Computed values

Compound & Symmetry & Functional & Unit cell volume (Z = 1) [Å³] \\
\hline
NaEuSnF6 & P3 & r2SCAN+rVV10 & 119.5 \\